First-principles data

PBEsol+D3(BJ) run on Cd2LaSrSi2 (space group Pmma) finished: D(E) averaged from about 0.4 eV below to about 0.4 eV above EF = 0.530 states/eV per atom
r2SCAN run on AgCuAu6Sc4 (space group I4mm) finished: D(E) averaged from about 0.4 eV below to about 0.4 eV above EF = 0.334 states/eV per atom, Γ-point frequency of the computational cell's topmost phonon branch = 242.4 1/cm, energy of mixing ΔE_mix (reference states: Sc2Au3Ag and Sc2Au3Cu, both in space group P4mm) = 5.544 meV/atom
r2SCAN run on AlGa7N5As3 (space group P3m1) finished: D(E) averaged from about 0.4 eV below to about 0.4 eV above EF = 0.074 states/eV per atom, shear modulus (VRH average) = 60.29 GPa, isotropic Young's modulus in the Voigt–Reuss–Hill (VRH) scheme = 155.2 GPa, elastic stiffness c11 = 195.6 GPa, elastic stiffness c12 = 93.25 GPa, elastic stiffness c13 = 63.60 GPa
PBEsol run on ZnSn2BeTe4 (space group P-1) finished: D(E) averaged from about 0.4 eV below to about 0.4 eV above EF = 0.279 states/eV per atom